crystal  space group  case  method  longest H bond length in the first coordination shell [Å]  volume change [%]
triclinic C$_{25}$H$_{20}$BrNO$_{3}$  P1, #1  under 1.5 GPa  rVV10  1.103  -7.901